Calculated properties

Calculations on Fe2Si3 in P-4c2, No. 116 with DFT (r2SCAN) yield a unit cell volume of 234.2 Å³, a number of formula units Z of 4 and a volume per atom of 11.71 Å³.

With MACE-MPA-0 (machine-learned potential), we obtain for FeLaPdSb2 in P4/nmm, No. 129 a unit cell volume (Z = 2) of 217.0 Å³.

Calculations on Li3Cu in Fm-3m with DFT (PBEsol) yield a unit cell volume (16 atoms) of 235.4 Å³ and a volume per atom of 14.71 Å³.

With r2SCAN+rVV10, we obtain for Li5Se8Zr3 in R-3m, No. 166 a unit cell volume (hexagonal axes, Z = 3) of 964.8 Å³ and a volume per atom of 20.10 Å³.

Calculations on BiO3Ti in Pm-3m, No. 221 with DFT (PBEsol) yield a unit cell volume (Z = 1) of 60.32 Å³.

Calculations on OsGa in Pm-3m with r2SCAN+rVV10 yield a unit cell volume of 27.38 Å³ and a number of atoms in the cell of 2.

With MS2, we obtain for L10 PdZn in P4/mmm, No. 123 a unit cell volume (Z = 1) of 27.47 Å³.

With DFT (LDA), we obtain for AlGa2N2Sb in P3m1, No. 156 a unit cell volume (6 atoms) of 92.72 Å³.